Computed values

r2SCAN+rVV10 predicts that amorphous B53N26Si21 at 2.115 g/cm³ (remark: a learned potential made the glass; this method failed its lab check; its conductivities tend to be low) has a Allen-Feldman thermal conductivity (100 K) of 0.388 W/(m K), a Allen-Feldman thermal conductivity (150 K) of 0.596 W/(m K), a Allen-Feldman thermal conductivity (200 K) of 0.754 W/(m K), a Allen-Feldman thermal conductivity (250 K) of 0.871 W/(m K), a Allen-Feldman thermal conductivity (400 K) of 1.07 W/(m K) and a Allen-Feldman thermal conductivity (500 K) of 1.14 W/(m K).

r2SCAN+rVV10 predicts that amorphous 50SnO2-23.3ZnO-11.1Ga2O3-15.6ZrO2 (mol%) (remark: a learned potential made the glass; this method failed its lab check; its conductivities tend to be low) has a Allen-Feldman thermal conductivity (100 K) of 0.465 W/(m K), a Allen-Feldman thermal conductivity (150 K) of 0.632 W/(m K), a Allen-Feldman thermal conductivity (200 K) of 0.748 W/(m K), a Allen-Feldman thermal conductivity (250 K) of 0.828 W/(m K), a Allen-Feldman thermal conductivity (400 K) of 0.954 W/(m K) and a Allen-Feldman thermal conductivity (500 K) of 0.993 W/(m K).